First-principles data

At the r2SCAN level, YNiIn in P-62m shows a plasma frequency of 3.8 eV, a Fermi velocity v_F (rms) of 0.34 ×10⁶ m/s, a logarithmic average phonon frequency ω_log of 13 meV, an α²F(ω)/ω-weighted RMS phonon energy of 15 meV, a λ⟨ω²⟩ of 130 meV² and an energy below which phonons contribute 50% of the EPC constant λ of 15 meV.
At the r2SCAN level, silver manganese indium sulfide (Ag₂MnInS₄) in I4̄, No. 82 (temperature: 300 K) shows a 50% thermal conductivity accumulation frequency of 24 cm^-1 and a 90% thermal conductivity accumulation frequency of 55 cm^-1.
At the r²SCAN+rVV10 level, intermetallic Sr₂Pd₃PtBi₄ in P4̄m2, No. 115 shows an electric field gradient (EFG) V_zz at strontium nuclei of -0.26 ×10²¹ V/m², an EFG asymmetry (Sr) of 0.71, an absolute value of the nuclear quadrupole coupling constant of strontium of 1.94 MHz and a highest ν_NQR(Sr) of 0.309 MHz.
At the r²SCAN+rVV10 level, Ia3̄ Y₂O₃(110) deposited on Im3̄m Mo(110) (remark: an idealized interface; this method failed its lab check) shows an ion-relaxed inverse interfacial capacitance C_i⁻¹ of -0.1 m²/F and an additional equivalent oxide thickness (EOT) including ionic relaxation of -0.1 Å.
At the r²SCAN+rVV10 level, potassium thorium sulfide (K₂ThS₃) in C2/m, No. 12 shows a mean atomic volume of 28.6 Å³/atom.
At the r2SCAN level, intermetallic BaGa₂ in Imma, No. 74 shows a plasma energy of 2.25 eV, a Fermi velocity v_F (rms) of 5.54 ×10⁵ m/s, a ρ_0λ product of 56.6 ×10⁻¹⁶ Ω m², a minimum plasma frequency of 1.86 eV, a maximum plasma frequency of 2.62 eV and a ρλ product along the best axis of 43.0 ×10⁻¹⁶ Ω m².
At the r2SCAN level, intermetallic Y₃Al₁₁ in Immm, No. 71 shows a ρλ figure of merit along the worst transport axis of 24.6 ×10⁻¹⁶ Ω m².
At the r²SCAN+U level, copper uranium fluoride (CuUF₆) in P1̄, No. 2 shows an E_above_hull of 61 meV atom⁻¹ and a D_calc of 5.69 g/cm^3.
According to r2SCAN, AgAsSeS in Pm, No. 6 has an ε_1 at 633 nm of 8.7 and an ε″(633 nm) of 13.
According to PBEsol, fluorite-type HgF₂ (110) (21.5 Å thick) has a surface electron affinity (EA) of 6.48 eV.
According to r²SCAN+U, SrLaMnTiO₆ in P2/c, No. 13 has a D(E_F) of 0.053 per eV per atom.
At the r²SCAN+rVV10 level, cesium lead fluoride (CsPb₂F₅) in I4/mmm, No. 139 shows a mean atomic volume of 18.6 Å³/atom.